Computed values

Within r2SCAN, CGa7 (space group Cm, #8) is found to have a magnetic moment of 0.00 μB/formula unit. H6Th2Y (space group Cmmm, #65) was studied in r2SCAN, where its magnetic moment equals 0.00 μB/formula unit. BPd9Zn3 (space group P-3m1, #164) was studied in r2SCAN, where its magnetic moment equals 0.00 μB/formula unit. Within r2SCAN, Ca5O8Y2 (space group C2/m, #12) is found to have a magnetic moment of 0.00 μB/formula unit.